Computed values

Crystal & Space group & Functional & Orbital moments (spins along a, V) [μB] & Orbital moments (spins along b, V) [μB] \\
\hline
BaVSeS$_{2}$ & Amm2, no. 38 & r2SCAN + spin-orbit coupling & -0.036 & -0.018 \\